Within mBEEF, FeB [P-6m2, #187] is found to have a unit-cell volume (2 atoms) of 15.80 Å³ and a volume per atom of 7.899 Å³.
Within r2SCAN, CoFeHf2 [Fm-3m, #225] is found to have a unit-cell volume (16 atoms) of 250.9 Å³ and a volume per atom of 15.68 Å³.
Within PW91, Au [Im-3m] is found to have a unit-cell volume of 35.75 Å³ and a number of atoms in the cell of 2.
Bi3Ba4TlO12 [C2/m, #12] was studied in r2SCAN, where its unit-cell volume (40 atoms) equals 648.0 Å³.
In3Sc2Y [P4/mmm, #123] was studied in PBEsol, where its unit-cell volume equals 137.3 Å³ and its number of atoms in the cell equals 6.
ScRh4Ga3 [R-3m] was studied in PBEsol, where its unit-cell volume (hexagonal axes, 24 atoms) equals 335.2 Å³ and its volume per atom equals 13.96 Å³.
AlInCdO4 [R3m, #160] was studied in PET-OMat-S (machine-learned potential), where its unit-cell volume (hexagonal axes, Z = 3) equals 266.7 Å³ and its volume per atom equals 12.70 Å³.
Ni3LuSr2O8 [P4/mmm, #123] was studied in PBE+U, where its unit-cell volume equals 167.3 Å³, its number of atoms in the cell equals 14 and its volume per atom equals 11.95 Å³.
GaZnCuSe3 [Cm, #8] was studied in r2SCAN, where its unit-cell volume equals 265.8 Å³, its number of formula units Z equals 2 and its volume per atom equals 22.15 Å³.
GaInO3 [R-3, #148] was studied in LDA, where its unit-cell volume (hexagonal axes) equals 328.5 Å³ and its number of formula units Z equals 6.
Within PBE, Hg3Se2Br2 [C2/m, #12] is found to have a unit-cell volume (56 atoms) of 1803 Å³.
Rh3Pt [Cmmm, #65] was studied in r²SCAN+D3(BJ)-ATM+SOC, where its unit-cell volume (Z = 2) equals 112.2 Å³.
Within PBEsol, ordered Cd0.25Zn0.75Te [P-4m2, #115] is found to have a unit-cell volume (8 atoms) of 235.5 Å³.
Cu8Rh [I4/mmm, #139] was studied in r2SCAN, where its unit-cell volume (Z = 2) equals 211.5 Å³.
NbTaN2 [P3m1, #156] was studied in PET-OMat-S (machine-learned potential), where its unit-cell volume equals 53.64 Å³ and its number of formula units Z equals 1.
Y16MnGa15O48 [Pm] was studied in r²SCANh, where its unit-cell volume (80 atoms) equals 977.6 Å³.
InIrF6 [R-3] was studied in PBEsol, where its unit-cell volume (hexagonal axes) equals 320.1 Å³ and its number of formula units Z equals 3.
rock-salt CrN [Fm-3m] was studied in r2SCAN (remark: not the ground state), where its unit-cell volume (Z = 4) equals 73.65 Å³.
Within PBEsol, SnZr2GeO8 [Cmmm, #65] is found to have a unit-cell volume of 283.3 Å³ and a number of formula units Z of 2.
Mo2CeLaO8 [I-4, #82] was studied in r²SCAN+U, where its unit-cell volume equals 337.4 Å³, its number of atoms in the cell equals 24 and its volume per atom equals 14.06 Å³.
Bi4TeS5 [C2/m] was studied in r²SCAN+rVV10, where its unit-cell volume (20 atoms) equals 591.8 Å³ and its volume per atom equals 29.59 Å³.
Zr6GeSb2 [P-62m, #189] was studied in r2SCAN, where its unit-cell volume equals 197.2 Å³ and its number of atoms in the cell equals 9.
AuCr2CoO4 [C2/m] was studied in PBE, where its unit-cell volume equals 186.3 Å³ and its number of atoms in the cell equals 16.
layered perovskite ZnK2F4 was studied in r2SCAN, where its unit-cell volume equals 213.6 Å³, its number of atoms in the cell equals 14 and its volume per atom equals 15.26 Å³.
B2 AlTi was studied in AM05, where its unit-cell volume equals 31.45 Å³ and its number of formula units Z equals 1.
TiNiBa2O5 [P4/mmm, #123] was studied in r²SCAN+rVV10, where its unit-cell volume equals 120.1 Å³ and its number of atoms in the cell equals 9.
Within MACE-MPA-0 (machine-learned potential), SnZrMg14 [Amm2, #38] is found to have a unit-cell volume (32 atoms) of 722.3 Å³.
Rh4GdLiB4 [F222, #22] was studied in r2SCAN, where its unit-cell volume (40 atoms) equals 556.4 Å³.
Nb2ScKO6 [P4/mmm, #123] was studied in PBE, where its unit-cell volume (10 atoms) equals 128.2 Å³.
Within vdW-DF-cx, Co3YB2 [P6/mmm, #191] is found to have a unit-cell volume (Z = 1) of 63.84 Å³.
Within MACE-MPA-0+D3(BJ) (machine-learned potential), Ba2GdSbO6 [Fm-3m] is found to have a unit-cell volume (40 atoms) of 617.6 Å³ and a volume per atom of 15.44 Å³.
Within r2SCAN, Ba4Cu2AsP [P2/m] is found to have a unit-cell volume of 300.6 Å³, a number of atoms in the cell of 8 and a volume per atom of 37.58 Å³.